Computed values

We ran r²SCAN+rVV10 on amorphous Sn53Zn30In17 oxide (remark: a learned potential made the glass) and found that its vibrational entropy S$_{vib}$ at 300 K is 2.54 k_B per atom and its E$_{ZPE}$ is 64.7 meV atom⁻¹.